Simulation summary

Calculations on MnFePtNi [Pmmm, #47] with SCAN (remark: another spin order may be lower) yield a total magnetic moment per formula unit of 8.14 μB.